Computed values

GaAsP2Te6 (space group P2_1); rev-vdW-DF2; conventional cell volume: 582.7 Å³; number of formula units Z: 2
CSi2 (space group P-3m1); GFN1-xTB (tight binding); conventional cell volume: 95.77 Å³; number of formula units Z: 2; volume per atom: 15.96 Å³
TiMoFeRu3GaGe (space group P4/nmm); r²SCAN; conventional cell volume (16 atoms): 217.3 Å³
Fe3Cu (space group Cmcm); GGA-PBEsol; conventional cell volume (16 atoms): 179.8 Å³
Co3Ga2Ge2 (space group R-3m); r²SCAN; conventional cell volume (hexagonal axes, 21 atoms): 267.3 Å³
PtO (space group P42/mmc); r²SCAN+rVV10; conventional cell volume: 50.96 Å³; number of formula units Z: 2
Li2Ge4Sb5As (space group Cm); r²SCAN; conventional cell volume: 676.8 Å³; number of atoms in the cell: 24; volume per atom: 28.20 Å³
K3Ga3S3Te2Se (space group P31m); r²SCAN+D3(BJ); conventional cell volume (12 atoms): 339.3 Å³
ZnBe3Se3S (space group Pmn21); r²SCAN+rVV10; conventional cell volume: 281.1 Å³; number of formula units Z: 2
Ca2TaZrO6 (space group R3); OFR2; conventional cell volume (hexagonal axes, 30 atoms): 382.3 Å³
SnCo3O4 (space group P3m1); PET-OMat-S (machine-learned potential); conventional cell volume: 109.9 Å³; number of atoms in the cell: 8; volume per atom: 13.73 Å³
Ti2MnFePt4 (space group Cmmm); HISS; conventional cell volume: 237.4 Å³; number of atoms in the cell: 16; volume per atom: 14.84 Å³
Bi3Ir8Sb5Se6S2 (space group R3); r²SCAN; conventional cell volume (hexagonal axes, 72 atoms): 1456 Å³
B1 lithium chloride; r²SCAN; conventional cell volume: 133.4 Å³; number of atoms in the cell: 8
Fe4Co (space group I4/mmm); r²SCAN; conventional cell volume: 115.4 Å³; number of atoms in the cell: 10
Hf2C (space group P-3m1); GGA-PBEsol; conventional cell volume (Z = 1): 48.19 Å³
LuScPd (space group I4_1/amd); r²SCAN; conventional cell volume (Z = 16): 1021 Å³
Ag2H (space group P-3m1); LDA; conventional cell volume (Z = 1): 34.96 Å³; volume per atom: 11.65 Å³
MoCo5 (space group Cmmm); MACE-MPA-0 (machine-learned potential); conventional cell volume: 136.6 Å³; number of formula units Z: 2
NiRu (space group Pm-3m); r²SCAN; conventional cell volume: 24.14 Å³; number of atoms in the cell: 2; volume per atom: 12.07 Å³
Nb10ReNi (space group I4/mmm); r²SCAN+rVV10; conventional cell volume: 407.7 Å³; number of formula units Z: 2; volume per atom: 16.99 Å³
NaErS2 (space group R-3m); r²SCAN; conventional cell volume (hexagonal axes): 265.3 Å³; number of atoms in the cell: 12
w-indium mononitride; GGA-PBE; conventional cell volume (4 atoms): 64.27 Å³
VNbWC3 (space group I4mm); MACE-MPA-0 (machine-learned potential); conventional cell volume (Z = 2): 124.7 Å³
MgMnCl4 (space group P2/c); r²SCAN+U; conventional cell volume (Z = 2): 285.0 Å³; volume per atom: 23.75 Å³
YAuPd4 (space group F-43m); HSE06; conventional cell volume: 417.4 Å³; number of atoms in the cell: 24
CoPdSi (space group P4/nmm); r²SCAN; conventional cell volume (Z = 2): 75.30 Å³
disodium selenide (space group Fdd2); GGA-PBEsol; conventional cell volume (24 atoms): 597.6 Å³
AlGaNb2O8 (space group P-1); r²SCAN; conventional cell volume: 248.1 Å³; number of atoms in the cell: 24; volume per atom: 10.34 Å³
ScCo4Sn2Ge4 (space group I-42m); r²SCAN+rVV10; conventional cell volume (Z = 2): 346.1 Å³; volume per atom: 15.73 Å³
silver gallate (space group I-42d); GGA-PBEsol; conventional cell volume (Z = 4): 214.3 Å³
KLiO (space group Cmce); Hartree-Fock; conventional cell volume (Z = 8): 360.7 Å³; volume per atom: 15.03 Å³